{"compound": "LaHf₃N₄", "space_group": "#194", "method": "r2SCAN, quasi-harmonic to first order, at constant pressure, with the electrons' part, if any", "heat capacity at constant pressure at 300 K (r2SCAN) [J/(mol K)]": 166.4}
{"compound": "MgAl₂O₄ (magnesium aluminate)", "space_group": "#148", "method": "r2SCAN, quasi-harmonic to first order, at constant pressure, with the electrons' part, if any", "heat capacity at constant pressure at 300 K (r2SCAN) [J/(mol K)]": 114.8, "observed": "MgAl2O4 (spinel, Fd-3m): heat capacity = 113 J/(mol K)"}
{"compound": "Li₃YBi₂", "space_group": "#164", "method": "r2SCAN+rVV10, quasi-harmonic to first order, at constant pressure, with the electrons' part, if any", "heat capacity at constant pressure at 300 K (r2SCAN) [J/(mol K)]": 141.0}
{"compound": "wurtz-stannite Cu₂MgSiS₄", "method": "r2SCAN+rVV10, quasi-harmonic to first order, at constant pressure, with the electrons' part, if any", "heat capacity at constant pressure at 300 K (r2SCAN) [J/(mol K)]": 174.4}
{"compound": "Ti₃Au₂C₂", "space_group": "#166", "method": "r2SCAN, quasi-harmonic to first order, at constant pressure, with the electrons' part, if any", "heat capacity at constant pressure at 300 K (r2SCAN) [J/(mol K)]": 144.9}
{"compound": "Pt₂TiO₆", "space_group": "#136", "method": "r2SCAN, quasi-harmonic to first order, at constant pressure, with the electrons' part, if any", "heat capacity at constant pressure at 300 K (r2SCAN) [J/(mol K)]": 161.1}
{"compound": "CoGa₄Al", "space_group": "#140", "method": "r2SCAN, quasi-harmonic to first order, at constant pressure, with the electrons' part, if any", "heat capacity at constant pressure at 300 K (r2SCAN) [J/(mol K)]": 145.8}
{"compound": "YRhB₂O₆", "space_group": "#15", "method": "r2SCAN, quasi-harmonic to first order, at constant pressure, with the electrons' part, if any", "heat capacity at constant pressure at 300 K (r2SCAN) [J/(mol K)]": 155}
{"compound": "antiperovskite Lu₃AlC", "space_group": "#221", "method": "r2SCAN, quasi-harmonic to first order, at constant pressure, with the electrons' part, if any", "heat capacity at constant pressure at 300 K (r2SCAN) [J/(mol K)]": 113.5}
{"compound": "TaNb₃Be₄B₄", "space_group": "#187", "method": "r2SCAN, quasi-harmonic to first order, at constant pressure, with the electrons' part, if any", "heat capacity at constant pressure at 300 K (r2SCAN) [J/(mol K)]": 196}
{"compound": "Nb₅CuSn₃", "space_group": "#193", "method": "r2SCAN, quasi-harmonic to first order, at constant pressure, with the electrons' part, if any", "heat capacity at constant pressure at 300 K (r2SCAN) [J/(mol K)]": 218.7}
{"compound": "CaZrNi2As2", "space_group": "P-3m1", "method": "r2SCAN, quasi-harmonic to first order, at constant pressure, with the electrons' part, if any", "heat capacity at constant pressure at 300 K (r2SCAN) [J/(mol K)]": 144.6}